Computed values

compound; symmetry; system; theory; surface ionization potential [eV]
orthorhombic Sr2MgBi2 (110); Cmc21; 14.1 Å thick; optPBE-vdW; 3.3